First-principles data

Crystal & Space group & Theory & Remark & Result \\
\hline
Mn$_2$NiPd$_6$ & No. 69 & r2SCAN meta-GGA & - & unit-cell volume 517.3 Å³; number of formula units Z 4 \\
LaNi$_2$Zn$_5$ & No. 71 & r2SCAN meta-GGA & - & conventional cell volume 259.8 Å³; number of formula units Z 2; volume per atom 16.24 Å³ \\
Ga$_5$P$_4$Sb & No. 119 & MACE-MPA-0 (machine-learned potential) & - & unit-cell volume 448.9 Å³; number of formula units Z 2 \\
Cs2AgMnCl5 & Cmc21 & r2SCAN+U+rVV10 & - & unit-cell volume 1079 Å³; number of formula units Z 4 \\
BaIrSbO6 & P312 & HISS & - & unit cell volume 137.6 Å³; number of formula units Z 1; volume per atom 15.28 Å³ \\
Ti$_3$S$_3$Se$_2$Te & No. 156 & GFN1-xTB (tight binding) & doubtful: it relaxed to a cell whose proportions differ from the given one's by over 8% & unit cell volume 161.2 Å³; number of atoms in the cell 9; volume per atom 17.91 Å³ \\
RuPdGe$_2$ & No. 123 & MACE-MPA-0 (machine-learned potential) & - & unit-cell volume (4 atoms) 59.22 Å³; volume per atom 14.81 Å³ \\
Sr2AuP & Cmcm & r2SCAN meta-GGA & - & volume of the unit cell (Z = 4) 502.6 Å³; volume per atom 31.41 Å³ \\
AlMoN2 & P-3m1 & PET-OMat-S (machine-learned potential) & - & cell volume V 37.24 Å³; number of formula units Z 1 \\
NiAs-type molybdenum mononitride & - & MACE-MPA-0 (machine-learned potential) & - & volume of the unit cell (4 atoms) 39.74 Å³ \\
Cs$_4$F$_3$Br & No. 47 & SOGGA11 & - & unit cell volume (Z = 1) 378.6 Å³ \\
TaAgPd & No. 40 & DFT (PBEsol) & - & volume of the conventional unit cell (Z = 4) 191.2 Å³ \\
Sb$_2$SeTe$_2$ & No. 12 & DFT-LDA & - & cell volume 578.8 Å³; number of atoms in the cell 20 \\
Ba2SrCaP2O & Cmme & SevenNet-0 (machine-learned potential) & - & cell volume (Z = 4) 765.3 Å³ \\
Ti$_{17}$Al$_{12}$ & No. 217 & r2SCAN meta-GGA & - & unit cell volume (58 atoms) 962.8 Å³ \\
V$_7$Ir$_3$Pt$_{18}$ & No. 164 & DFT (PBE) & - & unit cell volume 416.6 Å³; number of formula units Z 1 \\
K3Na6As2P & Immm & r2SCAN meta-GGA & - & unit-cell volume 579.1 Å³; number of atoms in the cell 24 \\
C14 ScMn$_2$ & No. 194 & B3LYP & - & cell volume V (12 atoms) 224.0 Å³ \\
hcp Cu & P63/mmc & DFT-LDA & - & unit-cell volume 22.24 Å³; number of atoms in the cell 2 \\
ZrTi$_3$Ge$_4$Si$_4$ & No. 5 & PET-OMat-S (machine-learned potential) & - & volume of the unit cell 379.9 Å³; number of atoms in the cell 24 \\
GaAlBSb3 & C2221 & MACE-MPA-0 (machine-learned potential) & - & unit-cell volume (24 atoms) 615.1 Å³ \\
Cd2HgTe3 & P3m1 & Stillinger-Weber (force field) & - & unit cell volume (6 atoms) 203.3 Å³ \\
HfNbB$_3$ & No. 63 & r2SCAN meta-GGA & - & unit cell volume (20 atoms) 210.0 Å³; volume per atom 10.50 Å³ \\
HfCoGe$_2$ & No. 129 & HSE06 hybrid DFT & - & unit-cell volume (Z = 2) 124.8 Å³ \\